Computed values

compound; space group; method; result
Ga2InBPN3; Cm, no. 8; DFT (PBEsol); "volume of the unit cell 200.2 Å³; number of formula units Z 2"
Sn8Au2NiCo; I4/mmm, no. 139; r2SCAN+rVV10; "conventional cell volume 531.9 Å³; number of atoms in the cell 24"
AlGaY6N8; P3m1, no. 156; DFT (PBEsol); "cell volume 246.4 Å³; number of atoms in the cell 16"
Cs3SbF6; R3, no. 146; DFT (r2SCAN); volume of the unit cell (hexagonal axes, Z = 3) 706.8 Å³
GaCu2Ca; P6_3/mmc, no. 194; DFT (r2SCAN); "unit cell volume (Z = 2) 150.6 Å³; volume per atom 18.82 Å³"
Ba2TeBr2; P-3m1; DFT (r2SCAN); volume of the conventional unit cell (Z = 1) 203.2 Å³
Pt2RhMg; Cmmm, no. 65; DFT (r2SCAN); "unit cell volume (Z = 2) 118.5 Å³; volume per atom 14.81 Å³"
Mo3SnZr2Se12; P312, no. 149; rev-vdW-DF2; cell volume V (Z = 1) 408.1 Å³
PBr6Cl11; R3, no. 146; r2SCAN+D3; "volume of the unit cell (hexagonal axes, 54 atoms) 1573 Å³; volume per atom 29.13 Å³"
Al2CoRu2; I4/mmm, no. 139; PET-OMat-S (machine-learned potential); cell volume V (Z = 2) 134.7 Å³
Rh2PtCaO6; Cmcm, no. 63; DFT (r2SCAN); "volume of the conventional unit cell 524.4 Å³; number of formula units Z 4; volume per atom 13.11 Å³"
CdTe; P42/mnm; DFT (PBEsol); "unit-cell volume 288.4 Å³; number of atoms in the cell 8"